1. rhombohedral MnNiTi₂O₆ (space group R3): DFT (PBEsol) (remark: not the ground state) volume of the unit cell (hexagonal axes) 305.2 Å³, number of atoms in the cell 30, volume per atom 10.17 Å³